DFT results

C3Si11 (space group R3m) | GGA-PBEsol | density of states within about 0.4 eV of the Fermi level 0.191 states/eV per atom